## RuCo4Ni (Amm2)
r²SCAN results
remark: another spin order may be lower
magnetic moment: 8.17 μB/formula unit